DFT results

Within BEEF-vdW, 1T-TaSe2 (under uniaxial strain of -0.8% in the [11-20] direction) is found to have a frequency of the lowest Γ-point optical mode (negative values denote imaginary frequencies) of 139.2 1/cm.

Ti2AgCuGa2 (space group P-6m2, no. 187) (under 12 GPa) was studied in PET-OMAD-S (machine-learned potential), where its frequency of the lowest Γ-point optical mode (negative values denote imaginary frequencies) equals 70.06 1/cm.

2H-MoTe2 ([11-20]–[0001] shear strain: +3.6%) was studied in rVV10, where its frequency of the lowest Γ-point optical mode (negative values denote imaginary frequencies) equals 20.04 1/cm.

TiGeO4 (space group I-4m2, no. 119) (constrained to the TiSnO4 lattice) was studied in PBEsol, where its frequency of the lowest Γ-point optical mode (negative values denote imaginary frequencies) equals 138.1 1/cm, its mean clamped-ion dielectric constant equals 5.795, its direction-averaged n(0) equals 2.407 and its ne − no equals 0.053.

HfPdAgAl (space group F-43m, no. 216) (under 5 GPa) was studied in GAM, where its frequency of the lowest Γ-point optical mode (negative values denote imaginary frequencies) equals 130.3 1/cm.

Within PET-OMat-S (machine-learned potential), CdGa2S4 (space group P-42m) is found to have a frequency of the lowest Γ-point optical mode (negative values denote imaginary frequencies) of 71.76 1/cm.

Within PBEsol, Sn2SiGe2 (space group R3m, no. 160) (under 4 GPa) is found to have a frequency of the lowest Γ-point optical mode (negative values denote imaginary frequencies) of 23.36 1/cm.

ZrMo2O8 (space group Pmn21) (+2% uniaxial strain along [010]) was studied in r²SCAN, where its frequency of the lowest Γ-point optical mode (negative values denote imaginary frequencies) equals 33.95 1/cm, its mean clamped-ion dielectric constant equals 3.428 and its direction-averaged n(0) equals 1.851.

Within r²SCAN, Cd4HgSe2Te3 (space group Imm2, no. 44) is found to have a frequency of the lowest Γ-point optical mode (negative values denote imaginary frequencies) of 19.80 1/cm.

Within PET-OMat-S (machine-learned potential), MnAuNi (space group I4mm, no. 107) (remark: not the ground state) is found to have a frequency of the lowest Γ-point optical mode (negative values denote imaginary frequencies) of 137.9 1/cm.

Bi2WO6 (space group Aea2, no. 41) was studied in PBEsol, where its frequency of the lowest Γ-point optical mode (negative values denote imaginary frequencies) equals -39.72 1/cm, its mean clamped-ion dielectric constant equals 6.362 and its direction-averaged n(0) equals 2.522.

Within r²SCAN, wurtzite CdO (space group P63mc, no. 186) is found to have a frequency of the lowest Γ-point optical mode (negative values denote imaginary frequencies) of 58.10 1/cm, a direction-averaged lattice contribution to the thermal conductivity at 300 K of 14.89 W/m·K, a lattice contribution to the thermal conductivity normal to the c axis at 300 K of 12.74 W/m·K, a lattice contribution to the c-axis thermal conductivity at 300 K of 19.18 W/m·K and a directionally averaged lattice thermal conductivity at 300 K without isotope scattering of 15.41 W/m·K.

Within PBEsol, In2Al3GaAs4P2 (space group Cm) (at 4 GPa) is found to have a frequency of the lowest Γ-point optical mode (negative values denote imaginary frequencies) of 23.28 1/cm.

Within vdW-DF-C09, Rb2LiBi (space group Cmcm, no. 63) ((001) biaxial strain, ε = -2%) is found to have a frequency of the lowest Γ-point optical mode (negative values denote imaginary frequencies) of 41.76 1/cm.

Within PBEsol, K2AgRhF6 (space group Fm-3m, no. 225) is found to have a frequency of the lowest Γ-point optical mode (negative values denote imaginary frequencies) of -87.67 1/cm, a mean clamped-ion dielectric constant of 3.626, a direction-averaged n(0) of 1.904 and a ne − no of 0.000.

Within r2SCAN+D3(BJ), Cu2SiO3 (space group Cmc21, no. 36) ((100) biaxial strain, ε = +1.6%) is found to have a frequency of the lowest Γ-point optical mode (negative values denote imaginary frequencies) of 55.57 1/cm.

Within GFN1-xTB (tight binding), epsilon-TiO ((0001) biaxial strain, ε∥ = +4.5%, ε⊥ = 0) is found to have a frequency of the lowest Γ-point optical mode (negative values denote imaginary frequencies) of 40.39 1/cm.

Within PBEsol, Al4NPAs2 (space group Amm2, no. 38) is found to have a frequency of the lowest Γ-point optical mode (negative values denote imaginary frequencies) of 76.89 1/cm.

Within PET-OMat-S (machine-learned potential), NbNiPd (space group I4mm) is found to have a frequency of the lowest Γ-point optical mode (negative values denote imaginary frequencies) of 157.9 1/cm.

GdCuOSe (space group P4/nmm, no. 129) (under uniaxial strain of +1.5% in the [100] direction) was studied in MACE-MPA-0 (machine-learned potential), where its frequency of the lowest Γ-point optical mode (negative values denote imaginary frequencies) equals 38.72 1/cm.

Pb3Sn3S2Se4 (space group P-3m1, no. 164) (under uniaxial strain of +2.25% in the [1-100] direction) was studied in PET-OMAD-S (machine-learned potential), where its frequency of the lowest Γ-point optical mode (negative values denote imaginary frequencies) equals 15.28 1/cm.

W2IrPt (space group Cmmm) was studied in PET-MAD-S 1.6 (machine-learned potential), where its frequency of the lowest Γ-point optical mode (negative values denote imaginary frequencies) equals 43.32 1/cm.

Within r²SCAN, RbCl3 (space group R-3m) is found to have a frequency of the lowest Γ-point optical mode (negative values denote imaginary frequencies) of 49.00 1/cm.

Within PET-OMAD-S (machine-learned potential), Ba2CdIn (space group Fm-3m, no. 225) (constrained to the Ba2ZnIn lattice) is found to have a frequency of the lowest Γ-point optical mode (negative values denote imaginary frequencies) of 49.82 1/cm.